Computed values

When AlGa2As2Sb (space group P3m1) is calculated with GAM, the lowest optical phonon frequency at Γ (imaginary shown as negative) is 31.62 cm^-1.
We ran r²SCAN on FeVB4 (space group P6/mmm) and found that its absorption cross section per particle volume (C_abs/V) for a small sphere immersed in water, 400 to 700 nm is 15 μm²/μm³ and its absorption cross section per particle volume (C_abs/V) for a small sphere immersed in water, 700 to 1350 nm is 3.3 μm²/μm³.
We ran r²SCAN on Fr2ZnF4 (space group I4/mmm) and found that its valence-band separation Ev1 − Ev2 is 0.16 eV.
We ran r2SCAN+rVV10 with HSE06 band edges on Li_Sr in ThSrRb2S4 (space group P2/m) and found that its no-phonon line energy for electron trapping by the defect in charge state 0 is 2.22 eV, its E_rel (e⁻ capture at q = 0) is 0.68 eV, its average vibrational quantum for electron capture by a centre of charge 0 is 24 meV, its lower bound on the electron–phonon coupling strength (Huang–Rhys S) for electron capture at defect charge 0 is 27.9, its classical activation energy for non-radiative electron capture by a centre of charge 0 is 0.87 eV and its luminescence band maximum for radiative capture of an electron by the defect with charge 0 is 1.54 eV.
When Ge5SeS4 (space group C2/m) is calculated with HSE06 + SOC, the 300 K undoped thermopower along the axis of third-highest σ is 143 μV/K, the 600 K undoped thermopower along the axis of third-highest σ is 92 μV/K and the 900 K undoped thermopower along the axis of third-highest σ is 69 μV/K.
We ran r²SCAN on CaUO4 (space group R-3m) and found that its EFG tensor eigenvalue Vzz for Ca is -1.18 ×10²¹ V/m², its EFG asymmetry (Ca) is 0.00, its magnitude of e²qQ/h at the Ca site is 1.17 MHz, its highest Ca NQR frequency is 0.250 MHz, its EFG tensor eigenvalue Vzz for U is 24.8 ×10²¹ V/m² and its EFG asymmetry (U) is 0.00.
We ran r2SCAN+rVV10 with HSE06 band edges on the Cmcm Gd3NbO7(100)/Cmcm Ta3N5(001) heterojunction (remark: 4f levels left out) and found that its valence band offset (Gd3NbO7 relative to Ta3N5) is -1.66 eV and its conduction band offset (Gd3NbO7 relative to Ta3N5) is 0.361 eV.
When La3Pt7Ga4 (space group C2/m) is calculated with r²SCAN, the ħω_p is 3.45 eV, the RMS Fermi velocity is 4.86 ×10⁵ m/s, the ρ0 × λ is 21.3 ×10⁻¹⁶ Ω m², the smallest principal plasma frequency is 2.60 eV, the largest principal plasma frequency is 4.18 eV and the resistivity–mean free path product along the best axis is 15.0 ×10⁻¹⁶ Ω m².
We ran r²SCAN on PtGdF7 (space group P21/c) and found that its average Bader volume per Gd atom is 13.8 Å³, its average Bader volume per Pt atom is 12.1 Å³ and its average Bader volume per F atom is 14.2 Å³.
We ran r²SCAN on the (100) facet of rock-salt CdSe (terminated by CdSe over CdSe) and found that its average surface energy is 0.27 J/m2 and its tensile surface stress averaged over both faces and all in-plane directions is 0.1 N/m.
When a chemically disordered alloy of PbTe1−xSex (x = 0.114) (space group Fm-3m) is calculated with HSE06, the calculated Eg bowing factor is 0.29 eV.
When Sn2Ag5Se7 (space group C2) is calculated with r2SCAN+rVV10, the mean atoms-in-molecules (AIM) charge on Ag is 0.34 e, the mean atoms-in-molecules (AIM) charge on Sn is 1.25 e and the mean atoms-in-molecules (AIM) charge on Se is -0.60 e.
We ran r2SCAN + SOC on NbCs2SeBr5 (space group I4mm) and found that its energy separation of the spin-split valence bands is 0.00 meV and its spin-orbit-induced spin splitting in the conduction band is 0.00 meV.
When Al3Ga4PAs6 (space group R3m) is calculated with SevenNet-0 (machine-learned potential), the lowest optical phonon frequency at Γ (imaginary shown as negative) is 34.12 cm^-1.
We ran r²SCAN on ZrSc3N3 (space group I-43m) and found that its bare Drude plasma energy is 2.04 eV, its lowest plasmon energy is 13.79 eV, its localised surface plasmon Q factor (−ε1/ε2) for 633 nm light is 0.05, its total solar absorptance of an opaque surface is 54 %, its T_lum (film thickness 10 nm) is 53 % and its mean ε2 over 800–2500 nm (interband only, no Drude term) is 24.
When Zn7Nb (space group Fm-3m) is calculated with r²SCAN, the bare Drude plasma energy is 5.10 eV, the lowest plasmon energy is 13.50 eV, the total solar absorptance of an opaque surface is 43 %, the T_lum (film thickness 10 nm) is 27 % and the mean ε2 over 800–2500 nm (interband only, no Drude term) is 29.